Simulation summary

According to r2SCAN with HSE06 band edges, Sb on Ge's site in Mg2SnGeP4 (I-4) (in the growth that favours it most) has a formation energy with Fermi level at valence band top (charge +1) of -0.05 eV, a formation energy with Fermi level at valence band top (charge 0) of 1.58 eV and a formation energy with Fermi level at valence band top (charge -1) of 3.58 eV.
According to r2SCAN+rVV10 shifted to the HSE06 gap, C4H6O2S2 (P-1) has a refractive index at long wavelengths of 1.80, an electronic permittivity of 3.24, a refractive index at 589 nm of 1.84, a birefringence at long wavelengths of 0.200, a birefringence at 589 nm of 0.227 and a Abbe number of 29.
According to r2SCAN, aluminum niobate (Pnc2) (remark: signs depend on the cell's orientation) has an electrons' part of the Pockels coefficient (r33) of 0.72 pm/V, an electrons' part of the Pockels coefficient (r51) of 0.05 pm/V, an electrons' part of the Pockels coefficient (r42) of -0.33 pm/V, an electrons' part of the Pockels coefficient (r13) of 0.05 pm/V and an electrons' part of the Pockels coefficient (r23) of -0.29 pm/V.
At the r2SCAN level, Co$_5$Pt (Amm2) shows a density of 11.7 g/cm³.